Simulation summary

At the DFT-r2SCAN level, cubic Hf [No. 229] shows a volume of the unit cell of 44.33 Å³, a number of atoms in the cell of 2 and a volume per atom of 22.17 Å³.
According to r²SCAN+rVV10, tetragonal LaRuSn [No. 129] has a unit cell volume (Z = 2) of 149.5 Å³.
At the DFT-PBE level, CuPt-ordered In0.5Ga0.5Sb shows a conventional cell volume (hexagonal axes) of 396.0 Å³, a number of atoms in the cell of 12 and a volume per atom of 33.00 Å³.
At the DFT-r2SCAN level, Fe5Co2 [C2/m] shows a cell volume V of 160.6 Å³, a number of formula units Z of 2 and a volume per atom of 11.47 Å³.
At the r²SCAN+U level, orthorhombic LiCuPtO4 [No. 74] shows a cell volume of 307.4 Å³, a number of atoms in the cell of 28 and a volume per atom of 10.98 Å³.
At the SevenNet-l3i5 (machine-learned potential) level, hexagonal Ta3V3Si2Ge [No. 174] shows a unit cell volume of 133.9 Å³ and a number of formula units Z of 1.
According to r²SCAN+SOC, hexagonal TiTaCu2 [No. 187] has a cell volume V of 59.11 Å³ and a number of formula units Z of 1.
According to SevenNet-0 (machine-learned potential), tetragonal NbZrCrN3 [No. 107] (remark: not the ground state) has a volume of the unit cell (Z = 2) of 128.8 Å³.